{"formula": "V2CH2", "sg": "P-3m1", "xc": "r2SCAN", "mean surface energy of the equilibrium shape [J/m²]": 1.37, "share of the equilibrium shape on its main form of face [%]": 67, "flatness of the equilibrium shape": 1.56, "elongation of the equilibrium shape": 1, "sphericity of the equilibrium shape": 0.82, "formation energy of a 5 nm particle [eV per atom]": -0.354}
{"formula": "Cu2Ba3O4Cl2", "sg": "Pmma", "xc": "r²SCAN+U", "energy above hull [meV/atom]": 0.0, "density [g/cm³]": 5.35, "measured": "density 5.38 g/cm³ (single crystal, 293 K, X-ray density, single-crystal X-ray diffraction)"}
{"formula": "B11 AgZr", "xc": "r2SCAN", "phonon energy below which half of the resistivity at 77 K lies [meV]": 12}
{"formula": "DyNi2Si", "sg": "R-3m", "xc": "r2SCAN", "remark": "4f levels left out", "calculated band gap [eV]": 0.00}